Simulation summary

Compound & Space group & Theory & Result \\
\hline
SrPt2Cd4 & P42/mnm & DFT-r2SCAN & unit-cell volume (Z = 2) 307.0 Å³ \\
cubic BAs & - & DFT-PBEsol & unit-cell volume 109.1 Å³; number of atoms in the cell 8 \\
Hg3Te2Se & Imm2 & r²SCAN+rVV10 & unit-cell volume 392.9 Å³; number of atoms in the cell 12 \\
ScCu$_{4}$P$_{2}$ & #166 & DFT-r2SCAN & unit-cell volume (hexagonal axes, 21 atoms) 281.2 Å³; volume per atom 13.39 Å³ \\
CuSiON & #26 & DFT-HSE06 & unit-cell volume 99.68 Å³; number of formula units Z 2 \\
In$_{2}$AlP$_{3}$ & #119 & DFT (LDA) & unit-cell volume (12 atoms) 275.9 Å³; volume per atom 22.99 Å³ \\
ordered In$_{0.875}$Al$_{0.125}$As & #160 & r²SCAN+rVV10 & unit-cell volume (hexagonal axes) 1316 Å³; number of atoms in the cell 48 \\
bronze-phase TiO$_{2}$ & - & SevenNet-l3i5 (machine-learned potential) & unit-cell volume 293.5 Å³; number of formula units Z 8 \\
ordered W$_{0.5}$Mo$_{0.5}$ & #67 & DFT-PBEsol & unit-cell volume 124.3 Å³; number of atoms in the cell 8; volume per atom 15.54 Å³ \\
AcCrS$_{3}$ & #62 & DFT-r2SCAN & unit-cell volume 423.2 Å³; number of atoms in the cell 20 \\
LiF & Fm-3m & DFT-PBEsol & unit-cell volume (8 atoms) 64.29 Å³; volume per atom 8.037 Å³ \\
AlGaO$_{3}$ & #161 & DFT (LDA) & unit-cell volume (hexagonal axes, Z = 6) 266.7 Å³ \\
Si$_{2}$GeC & #115 & DFT (LDA) & unit-cell volume 59.04 Å³; number of formula units Z 1 \\
Fe$_{2}$CoNiB$_{2}$ & #28 & DFT-PBEsol & unit-cell volume 102.4 Å³; number of formula units Z 2 \\
Sr$_{5}$V$_{3}$O$_{13}$ & #174 & r²SCAN+rVV10 & unit-cell volume 642.6 Å³; number of formula units Z 2 \\
TiTa$_{2}$NbN$_{4}$ & #10 & DFT-r2SCAN & unit-cell volume (Z = 1) 83.48 Å³; volume per atom 10.43 Å³ \\
YInN$_{2}$ & #141 & DFT-PBEsol & unit-cell volume 216.2 Å³; number of formula units Z 4; volume per atom 13.51 Å³ \\
Tl$_{2}$CdSiTe$_{4}$ & #121 & r²SCAN+rVV10 & unit-cell volume (16 atoms) 503.7 Å³ \\
K$_{2}$EuGeSe$_{5}$ & #14 & optB86b-vdW & unit-cell volume (Z = 4) 1025 Å³ \\
KPt$_{3}$Si & #99 & DFT-r2SCAN & unit-cell volume 92.35 Å³; number of formula units Z 1 \\
BeMg$_{3}$S$_{4}$ & #121 & DFT-HSE06 & unit-cell volume 325.0 Å³; number of atoms in the cell 16; volume per atom 20.31 Å³ \\
Sc8P4Se3S & Fmm2 & DFT-PBEsol & unit-cell volume 1189 Å³; number of atoms in the cell 64 \\
CaAuGaO$_{4}$ & #14 & DFT-r2SCAN & unit-cell volume 353.6 Å³; number of formula units Z 4 \\
BaAl2 & Fd-3m & DFT-PBEsol & unit-cell volume 591.3 Å³; number of atoms in the cell 24 \\
Na4SrLa3V6W2O24 & C2 & DFT-r2SCAN & unit-cell volume 911.2 Å³; number of formula units Z 2 \\
Zr$_{4}$NbTe$_{4}$ & #87 & DFT-r2SCAN & unit-cell volume 448.4 Å³; number of atoms in the cell 18 \\
Ga$_{2}$SeS$_{2}$ & #44 & BEEF-vdW & unit-cell volume 239.8 Å³; number of atoms in the cell 10 \\
YSi3 & P-6m2 & r²SCAN+rVV10 & unit-cell volume (8 atoms) 159.6 Å³ \\
Sc$_{2}$SbAs & #166 & DFT-PBEsol & unit-cell volume (hexagonal axes) 264.9 Å³; number of formula units Z 3 \\
TlGaSeTe & #156 & PBE+D3(BJ) & unit-cell volume 241.2 Å³; number of formula units Z 2 \\
Cu$_{2}$SiTe$_{3}$ & #36 & DFT-r2SCAN & unit-cell volume (24 atoms) 624.1 Å³ \\
Ni$_{6}$SnPb & #65 & DFT-r2SCAN & unit-cell volume (16 atoms) 206.9 Å³ \\